First-principles data

formula  symmetry  method  reflectance at 450 nm [%]  reflectance at 550 nm [%]  reflectance at 633 nm [%]  reflectance at 650 nm [%]
BiY5Se5  #12  r2SCAN+rVV10  24  22  15  13
NaAg5Cl8  I-4  r2SCAN+rVV10  6  7  4  5
SrAg2Ga3  Cmcm  DFT-r2SCAN  64  64  62  61
AlYC  #63  r2SCAN+rVV10  41  41  40  41
SrRhCu2  Pmmn  DFT-r2SCAN  52  54  51  51
Sn2Pt9Mg  #123  DFT-r2SCAN  62  65  62  62
GeSb4Te4  #164  r2SCAN+rVV10  78  73  73  74
Ru2YSrSi2  #99  DFT-r2SCAN  38  42  40  39